At the DFT (LDA) level, TlMnO3 in R3c (remark: another spin order may be lower) shows a net magnetic moment of 3.53 μB per formula unit. At the r²SCAN+U level, Mg2MnCrO6 in P1 shows a net magnetic moment of 5.0 μB per formula unit. At the DFT (r2SCAN) level, ZrPd2Si2 in I4/mmm shows a net magnetic moment of 0.00 μB per formula unit. At the r²SCAN+rVV10 level, GeSbAsSe4 in R3m shows a net magnetic moment of 0.00 μB per formula unit. According to r²SCAN+rVV10, CsK2Cu3As2 in R-3m has a net magnetic moment of 0.00 μB per formula unit. At the AM05 level, Ru3HgB in Pm-3m (remark: another spin order may be lower) shows a net magnetic moment of 0.56 μB per formula unit. At the HSEsol level, Ag8In8AsTe7S7At in P1 shows a net magnetic moment of 0.00 μB per formula unit. According to DFT (r2SCAN), Ni4Pt in I4/m has a net magnetic moment of 3.5 μB per formula unit. At the DFT (r2SCAN) level, CoPt7 in I4/mmm (remark: another spin order may be lower) shows a net magnetic moment of 3.91 μB per formula unit. At the DFT (r2SCAN) level, HfZr2C in Cm shows a net magnetic moment of 0.00 μB per formula unit. At the DFT (r2SCAN) level, MgAl2GeN4 in I-42m shows a net magnetic moment of 0.00 μB per formula unit. According to r²SCAN+rVV10, MgMnS2 in P-4m2 has a net magnetic moment of 0.00 μB per formula unit.